Simulation summary

Within r2SCAN meta-GGA, La4Pt3Ga16 (P4/mmm, no. 123) is found to have an electrons per atom (filled shells, La 5d) of 2.4, a band centre from the Fermi level (filled shells, La 5d) of -3.00 eV, an electrons per atom (filled shells, La 4f) of 0.2, a band centre from the Fermi level (filled shells, La 4f) of -1.59 eV, an electrons per atom (filled shells, Pt 5d) of 8.9 and a band centre from the Fermi level (filled shells, Pt 5d) of -4.22 eV. BaGaSb (P3m1, no. 156) was studied in r2SCAN+rVV10, where its formation energy equals -0.8 eV/atom. AgSnSb2 (Cmmm, no. 65) was studied in HISS, where its calculated band gap equals 0.0 eV. monoclinic CuAl (001)/cubic zinc selenide (100) was studied in r2SCAN+rVV10 with HSE06 band edges (remark: this method failed a lab check: a barrier's change between two metals on one substrate), where its electron barrier equals 1.21 eV and its hole barrier equals 1.14 eV. Within r2SCAN meta-GGA, NbV2Co9 (P4/mmm, no. 123) is found to have a states at the Fermi level of 0.57 per eV per atom. Within r2SCAN meta-GGA, Ca2ZnGe2 (C2/m, no. 12) is found to have a bulk modulus of 56 GPa. K2S (Amm2, no. 38) was studied in r2SCAN+rVV10, where its magnetic moment equals 0.0 μB/atom. YB6 (Pm-3m, no. 221) was studied in r2SCAN meta-GGA, where its formation energy equals -0.5 eV/atom.